Computed values

| Compound | Space group | System | Method | Remark | Result |
|---|---|---|---|---|---|
| rhombohedral NaSn2(PO4)3 | R-3c | oxygen interstitial | r2SCAN with HSE06 band edges | further charges may be stable | transition level above valence band (+1/0) 1.22 eV; transition level below conduction band (+1/0) 4.14 eV; transition level above valence band (0/-2) 3.52 eV; transition level below conduction band (0/-2) 1.84 eV |
| orthorhombic CaMgAu | Pnma | - | DFT (r2SCAN) | - | volume 23.5 Å³/atom |
| rhombohedral BaCaS2 | R-3m | +1.6% biaxial strain in the (0001) plane, other dimensions held | LAK | - | energy relative to the unstrained cell 5.222 meV/atom; mean in-plane stress, positive in tension 1.820 GPa |
| MgPd3In3 | R-3m | neutral In vacancy, 28-atom cell | DFT (r2SCAN) | - | density of states within about 0.4 eV of the Fermi level 0.386 states/eV per atom |
| monoclinic CoGeS | P2_1/c | - | r2SCAN + SOC | The undoped crystal's own electrons and holes change the coefficient by 10 μV/K or more up to 10¹⁸ per cm³ at 300 K, up to 10²⁰ at 600 K and up to 10²⁰ at 900 K, and the second set's often at heavier doping and lower temperature too. Those values hang on the gap, and on giving electrons and holes the same relaxation time. r2SCAN usually makes a gap too narrow. HSE06 gives these bands a gap of 0.39 eV | undoped conductivity over relaxation time (best conducting, 300 K) 0.11 ×10¹⁸ per Ω m s; undoped conductivity over relaxation time (best conducting, 600 K) 2.5 ×10¹⁸ per Ω m s; undoped conductivity over relaxation time (best conducting, 900 K) 8.5 ×10¹⁸ per Ω m s; undoped conductivity over relaxation time (second, 300 K) 0.088 ×10¹⁸ per Ω m s; undoped conductivity over relaxation time (second, 600 K) 1.7 ×10¹⁸ per Ω m s; undoped conductivity over relaxation time (second, 900 K) 5.4 ×10¹⁸ per Ω m s |
| monoclinic PoCl3F | C2/m | - | r2SCAN+rVV10 shifted to the HSE06 gap | - | onset of direct absorption at 1 per μm 4.30 eV; theoretical onset above band gap 0.35 eV; onset of direct absorption at 10 per μm 4.66 eV; direct absorption at 589 nm 0.00 per μm; efficiency of an ideal solar cell 0.5 μm thick by direct absorption 0.0 % |
| hexagonal BaAgBi | P6_3/mmc | - | r2SCAN+rVV10 | - | reflectance (450 nm) 42 %; reflectance (550 nm) 55 %; reflectance (633 nm) 51 %; reflectance (650 nm) 50 % |
| stannite Ag2ZnSnS4(001) slab | - | - | DFT (r2SCAN) | - | surface ionization energy 5.29 eV |
| monoclinic Ag2VO2(PO4) | C2/m | electron carriers | r2SCAN + SOC | The electrons are so heavy that they may hop rather than move in bands, which the calculation assumes | Seebeck coefficient at 900 K (doping 1e+18 per cm³) -816 μV/K; Seebeck coefficient at 900 K (doping 1e+19 per cm³) -617 μV/K; Seebeck coefficient at 900 K (doping 1e+20 per cm³) -418 μV/K; Seebeck coefficient at 900 K (doping 1e+21 per cm³) -217 μV/K |
| tetragonal Ca2ZnSbN | P4/mmm | - | HSE06 + SOC | - | undoped Seebeck coefficient (300 K) 15 μV/K; undoped Seebeck coefficient (600 K) 25 μV/K; undoped Seebeck coefficient (900 K) 24 μV/K |
| orthorhombic Sc6Ni5Rh | Cmmm | - | DFT (r2SCAN) | - | formation energy -0.56 eV/atom |
| monoclinic Rb3CeY2S6 | C2/m | - | r2SCAN+rVV10 | - | distance to the next valence band of its spin 2.00 eV; distance to the valence top of the other spin 1.97 eV |